## ordered Cd0.8Hg0.2O (space group C2/m), (100) surface, film 14.4 angstroms in thickness
optPBE-vdW results
computed band gap: 0.0 eV

## TlAgV2O6 (space group C2/c)
r²SCAN results
modulus of rigidity (G): 13.7 GPa
elastic modulus: 37.3 GPa
lateral contraction ratio ν: 0.36
ρ: 5.45 g/cc
bulk modulus B: 43.3 GPa
AU: 1.1